DFT results

Formula	Space group	Functional	Result
Hf3CBi2N	R3m	r2SCAN meta-GGA	unit-cell volume (hexagonal axes) 405.7 Å³; number of formula units Z 3; volume per atom 19.32 Å³
Zn5S4Te	I-4	PET-OMat-S+D3(BJ) (machine-learned potential)	unit-cell volume 419.7 Å³; number of formula units Z 2; volume per atom 20.98 Å³
Pd4Ag3	Immm	r2SCAN meta-GGA	unit-cell volume (14 atoms) 221.6 Å³
KTaBr6	F-43m	r²SCAN+rVV10	unit-cell volume 1107 Å³; number of atoms in the cell 32
NaBaSb	F-43m	PET-OMat-S (machine-learned potential)	unit-cell volume 503.1 Å³; number of formula units Z 4
CdSc2S4	Fd-3m	PBE+D3	unit-cell volume (Z = 8) 1222 Å³
Sr4Pd	Pm-3m	r2SCAN meta-GGA	unit-cell volume 227.7 Å³; number of formula units Z 1
Mg4CdTe5	I-4m2	r2SCAN meta-GGA	unit-cell volume 680.4 Å³; number of formula units Z 2
LuIr2Be3	P6/mmm	r2SCAN meta-GGA	unit-cell volume 80.82 Å³; number of atoms in the cell 6; volume per atom 13.47 Å³
WMoO4	P-6m2	PET-OMat-S+D3(BJ) (machine-learned potential)	unit-cell volume 69.36 Å³; number of atoms in the cell 6
TaNbN2	P-62m	DFT-LDA	unit-cell volume 126.0 Å³; number of atoms in the cell 12
Pb4HfS6	R-3c	r²SCAN+rVV10	unit-cell volume (hexagonal axes, Z = 6) 1624 Å³